{"compound": "AgInAl4Te8", "space_group": "C2", "method": "r2SCAN+rVV10", "phonon thermal conductivity κph in the direction where it is highest, from the Boltzmann equation with r2SCAN at 300 K [W m-1 K-1]": 2.42}
{"compound": "La3CuSnS7", "space_group": "P6_3", "system": "Cu/Sn site exchange, charge: 0", "method": "r2SCAN meta-GGA", "E_f (close antisite pair) [eV]": 2.58}
{"compound": "HfTaGe", "space_group": "I4/mmm", "method": "HSE12s", "bulk elastic modulus [GPa]": 171}
{"compound": "Ba2CaB18", "space_group": "P4/mmm", "method": "r2SCAN meta-GGA", "real part of the dielectric function at 633 nm": 12, "optical dielectric constant (imaginary part, 633 nm)": 0.95}
{"compound": "Rb3LiNb4(PO4)8", "space_group": "P1", "method": "HSE06 hybrid DFT", "magnetization M [Bohr magnetons per atom]": 0.0}
{"compound": "KLiFeBr4", "space_group": "I-4", "method": "r2SCAN+U+rVV10", "Li quadrupolar coupling magnitude [MHz]": 0.048, "highest ν_NQR(Li) [MHz]": 0.024, "electric field gradient Vzz at Fe [×10²¹ V/m²]": 27.3, "Fe-site field-gradient asymmetry parameter": 0.00, "electric field gradient Vzz at Br [×10²¹ V/m²]": 15.0, "Br-site field-gradient asymmetry parameter": 0.09}
{"compound": "Ba2MoO3F4", "space_group": "Cc", "system": "electron carriers", "method": "r2SCAN with spin–orbit coupling", "S at carrier concentration 1e+18 cm⁻³ and T = 300 K [uV/K]": -700, "S at carrier concentration 1e+19 cm⁻³ and T = 300 K [uV/K]": -502, "S at carrier concentration 1e+20 cm⁻³ and T = 300 K [uV/K]": -304, "S at carrier concentration 1e+21 cm⁻³ and T = 300 K [uV/K]": -109}
{"compound": "LiGdW2O8", "space_group": "P2/c", "method": "r2SCAN meta-GGA", "average electron effective mass [m_0]": 6.20}
{"compound": "Ca4PdN2", "space_group": "Cmcm", "system": "point defect V_Ca, Wyckoff site 8f, x = 0, y = 0.26, z = 0.6", "method": "r2SCAN with HSE06 band edges", "remark": "further charges may be stable", "ZPL energy for electron capture by the +1 charge state [eV]": 0.47, "structural relaxation energy after a defect of charge +1 captures an electron [eV]": 0.59, "mean phonon energy of the q → q − 1 electron-capture transition with q = +1 [meV]": 19, "S (Huang–Rhys, lower bound) for e⁻ capture at q = +1": 30.3, "classical ΔEb for nonradiative electron capture at charge +1 [eV]": 0.01}
{"compound": "amorphous Si oxynitride with 87% N", "method": "r2SCAN+rVV10", "remark": "a learned potential made the glass", "average BEC of N [e]": -2.41, "average BEC of O [e]": -2.05, "average BEC of Si [e]": 3.29}
{"compound": "YCuIn2", "space_group": "I4/mmm", "method": "linear response in r2SCAN", "λep": 0.30}
{"compound": "wurtzite AlSb", "system": "electron carriers", "method": "r2SCAN with spin–orbit coupling", "S at carrier concentration 1e+18 cm⁻³ and T = 600 K [uV/K]": -692, "S at carrier concentration 1e+19 cm⁻³ and T = 600 K [uV/K]": -493, "S at carrier concentration 1e+20 cm⁻³ and T = 600 K [uV/K]": -296, "S at carrier concentration 1e+21 cm⁻³ and T = 600 K [uV/K]": -113}
{"compound": "Cu2PdO4", "space_group": "C2/m", "method": "r2SCAN+U", "electric field gradient Vzz at Cu [×10²¹ V/m²]": 17.1, "Cu-site field-gradient asymmetry parameter": 0.18, "Cu quadrupolar coupling magnitude [MHz]": 90.7, "highest ν_NQR(Cu) [MHz]": 45.6}
{"compound": "ScSeS", "space_group": "C2/m", "method": "r2SCAN+rVV10", "magnetization M [Bohr magnetons per atom]": 0.0}
{"compound": "alpha-NaSbS2", "system": "point defect Mg_Na, at the allowed chemical potentials that minimize its formation energy", "method": "r2SCAN with HSE06 band edges", "remark": "further charges may be stable", "ΔHf (EF = E_VBM + Eg/2) [eV]": 0.54}
{"compound": "RbGdMgSe3", "space_group": "Cmcm", "method": "r2SCAN+rVV10", "energy above hull (E_hull) [meV per atom]": 40, "energy of cohesion [eV/atom]": 4.30, "volumetric mass density [g cm⁻³]": 4.69}